Computed values

Mo3Co2N (space group P4_132, #213), rhodium dissolved at low concentration
functional: DFT-r2SCAN
remark: it replaces Co
ΔH_soln (at solute saturation): -0.22 eV
ΔV: 2.7 Å³ per solute atom
solute magnetic moment: 0.1 μB

BaV2As2 (space group I4/mmm, #139)
functional: DFT-r2SCAN
net magnetization: 0.00 μB per atom

Ir2Te5 (space group Pnnm, #58)
functional: r²SCAN+rVV10
ρ: 9.77 g/cm3
ΔE vs. competing phases: 46 meV atom⁻¹
cohesion energy: 4.22 eV/atom
D(E_F): 0.57 per eV per atom

Ag4P2S7 (space group C2/c, #15), electrons in the conduction band
functional: r²SCAN with spin–orbit coupling
thermopower S with 1e+18 carriers/cm³ at 300 K: -534 μV K⁻¹
thermopower S with 1e+19 carriers/cm³ at 300 K: -337 μV K⁻¹
thermopower S with 1e+20 carriers/cm³ at 300 K: -149 μV K⁻¹

Ac3MnGa2O9 (space group C2/m)
functional: r²SCAN with spin–orbit coupling
magneto-crystalline anisotropy energy density K_MCA: 0.61 MJ/m³
magneto-crystalline anisotropy energy E_MCA: 0.71 meV per magnetic atom
magnetic anisotropy field H_K: 6.1 T
magnetic hardness parameter κ: 3.50
theoretical maximum energy product: 12 kJ/m³
total spin magnetisation (μ₀M_spin): 0.25 T

La3YBi3 (space group P2_13, #198)
functional: r²SCAN+rVV10
La-projected spin moment magnitude from a calculation with spin-orbit coupling: 0.30 μB
Y-projected spin moment magnitude from a calculation with spin-orbit coupling: 0.33 μB
net spin moment with SOC: 2.71 μB per formula unit

Ta2RuCo3Ni2 (space group Cmmm, #65)
functional: AM05
DOS near E_F (about ±0.2 eV): 0.777 states/eV per atom
spin polarization near the Fermi level: -31.29 %
largest atomic spin magnetic moment: 0.706 μB

Al2Ge2O7 (space group C2/c, #15)
functional: r²SCAN+rVV10
ρ: 4.14 g/cm3
ΔE vs. competing phases: 48 meV atom⁻¹
cohesion energy: 5.75 eV/atom

Y3Ga5HfO14 (space group P321)
functional: DFT-r2SCAN
5d orbital population per Hf atom (occupied states): 1.7
Hf 5d-band center vs. VBM (occupied states): -2.94 eV
2p orbital population per O atom (occupied states): 5.0
O 2p-band center vs. VBM (occupied states): -1.83 eV

Y2Ni2Ga (space group Cmmm, #65)
functional: DFT-r2SCAN
400–700 nm absorption cross section per volume of a sphere in water in the small-particle limit: 19 μm²/μm³
700–1350 nm absorption cross section per volume of a sphere in water in the small-particle limit: 5.7 μm²/μm³

Sr2Ag2In (space group P4/mbm)
functional: DFT-r2SCAN
Sr 4d projected DOS at the Fermi level (states/eV per Sr atom): 0.55
Ag 4d projected DOS at the Fermi level (states/eV per Ag atom): 0.033
In 5s projected DOS at the Fermi level (states/eV per In atom): 0.035
In 5p projected DOS at the Fermi level (states/eV per In atom): 0.99

V2(PO4)(P2O7) (space group P-1, #2)
functional: r²SCAN+U
energy above the convex hull: 8 meV atom⁻¹
ρ: 3.12 g/cm3